DFT results

Al₂As₆Ga₅InP₂ (Fmm2) was studied in GGA-PBEsol, where its cell volume (64 atoms) equals 1454 Å³. Within r²SCAN, HfTi₂B₆ (hafnium titanium boride) (R3̄m) is found to have a cell volume (hexagonal axes) of 243.5 Å³ and a number of formula units Z of 3. Within r²SCAN, K2Ba2GaGe2 (P-3m1) is found to have a cell volume (14 atoms) of 590.1 Å³. Within r²SCAN, NbRhAs₂ (niobium rhodium arsenide) (Pnma) is found to have a cell volume (Z = 4) of 261.0 Å³ and a volume per atom of 16.31 Å³. Within GGA-PBEsol, MoS₆Se₂Sn₃ (C2/m) is found to have a cell volume of 561.0 Å³ and a number of formula units Z of 2. Within r2SCAN+rVV10, Li₂TlScI₆ (lithium thallium scandium iodide) (R3) is found to have a cell volume (hexagonal axes) of 1052 Å³, a number of formula units Z of 3 and a volume per atom of 35.07 Å³. Within r²SCAN, intermetallic MgNbRuIr (F4̄3m) is found to have a cell volume of 243.5 Å³ and a number of atoms in the cell of 16. Within r²SCAN, BaBeO₆Si₂ (P1) is found to have a cell volume (10 atoms) of 122.2 Å³. intermetallic IrNi₃ (Pm3̄m) was studied in r²SCAN, where its cell volume equals 45.73 Å³, its number of formula units Z equals 1 and its volume per atom equals 11.43 Å³. Heusler AlHfNi₂ was studied in r²SCAN, where its cell volume equals 220.6 Å³, its number of atoms in the cell equals 16 and its volume per atom equals 13.79 Å³. Within r²SCAN, AlGa₄In₂S₁₂Sc (P1) is found to have a cell volume (Z = 1) of 416.0 Å³ and a volume per atom of 20.80 Å³. Br₄Sb₄Se₃Te (P3m1) was studied in DFT-LDA, where its cell volume equals 347.9 Å³ and its number of atoms in the cell equals 12. Within GGA-PBE, V6CoCu (P-6m2) is found to have a cell volume (Z = 1) of 104.2 Å³ and a volume per atom of 13.02 Å³. Within r²SCAN, VPbS2 (P63/mmc) is found to have a cell volume of 161.5 Å³ and a number of atoms in the cell of 8. Within PET-MAD-S 1.6 (machine-learned potential), intermetallic Ta₄Nb₃W (P4/mmm) is found to have a cell volume (8 atoms) of 142.8 Å³ and a volume per atom of 17.85 Å³. Within MACE-MPA-0+D3(BJ) (machine-learned potential), Cd₃Zn₄Se₇ (cadmium zinc selenide) (R3m) is found to have a cell volume (hexagonal axes) of 1061 Å³, a number of atoms in the cell of 42 and a volume per atom of 25.27 Å³. CsRbMg2P2 (P4mm) was studied in DFT-LDA, where its cell volume equals 157.6 Å³ and its number of formula units Z equals 1. Sc₂TaNbO₈ (scandium tantalum niobium oxide) (P1̄) was studied in vdW-DF3-opt1, where its cell volume equals 141.5 Å³, its number of formula units Z equals 1 and its volume per atom equals 11.79 Å³. Within PET-OMAD-S (machine-learned potential), ordered Al₀.₅Ga₀.₅P (P4̄m2) is found to have a cell volume (4 atoms) of 81.18 Å³. Within GGA-PBEsol, Ag2SnSTe2 (Cmc21) is found to have a cell volume of 697.8 Å³, a number of formula units Z of 4 and a volume per atom of 29.07 Å³. Within MACE-MPA-0 (machine-learned potential), Co₄HfZrSi₄ (cobalt hafnium zirconium silicide) (C2/m) is found to have a cell volume of 270.6 Å³ and a number of formula units Z of 2. Within r2SCAN+D3(BJ)-ATM, C54 titanium digermanide is found to have a cell volume of 374.6 Å³ and a number of formula units Z of 8. Nb₂Ru₅Si₃ (niobium ruthenium silicide) (R3̄m) was studied in r²SCAN, where its cell volume (hexagonal axes, Z = 3) equals 414.9 Å³. Within DFT-LDA, LaRuGe₃ (lanthanum ruthenium germanide) (I4mm) is found to have a cell volume of 190.4 Å³ and a number of formula units Z of 2. Hf₃PtS₇Se (P3m1) was studied in r2SCAN+D3(BJ), where its cell volume equals 259.2 Å³ and its number of formula units Z equals 1. Li2MgGeTe4 (I-4) was studied in r²SCAN, where its cell volume equals 502.6 Å³ and its number of formula units Z equals 2. Within PET-OMAD-S (machine-learned potential), SnPtS₄ (tin platinum sulfide) (Imma) is found to have a cell volume (Z = 4) of 524.6 Å³. HgNbO₂ (mercury niobium oxide) (P6̄m2) was studied in r²SCAN, where its cell volume equals 59.40 Å³ and its number of atoms in the cell equals 4. Sc5SbSe4 (R-3m) was studied in r2SCAN+rVV10, where its cell volume (hexagonal axes) equals 643.2 Å³, its number of atoms in the cell equals 30 and its volume per atom equals 21.44 Å³. Cd₃STe₃Zn (P3m1) was studied in PET-OMat-S+D3(BJ) (machine-learned potential), where its cell volume equals 244.4 Å³ and its number of atoms in the cell equals 8. Ti₄ZnInC₂ (titanium zinc indium carbide) (P6̄m2) was studied in DFT-LDA, where its cell volume equals 109.5 Å³ and its number of atoms in the cell equals 8. Within r²SCAN, AsBaK₃Sc₄Se₇ (Cm) is found to have a cell volume (Z = 2) of 844.8 Å³.